When a 2D sheet of bismuth telluroiodide (P3m1) (1-layer-thick film) is calculated with PBE+D3(BJ), the energy of cleavage is 0.3 J/m².
When Na$_2$LiAuTe$_2$ (Ibam) is calculated with r²SCAN+rVV10, the E$_{form}$ is -0.8 eV per atom.
When K$_2$ZnO$_2$ (Ibam) is calculated with r²SCAN+rVV10, the calculated density is 3.56 g/cm³, the E$_{hull}$ (compound itself excluded from the hull) is -19 meV atom⁻¹ and the E$_{coh}$ per atom is 3.37 eV per atom. In the lab, it shows a density of 3.36 g/cm³ (orthorhombic).
We ran HSE on Cs$_2$HgPt$_2$Se$_4$ (Fmmm) and found that its computed band-gap energy is 1.2 eV.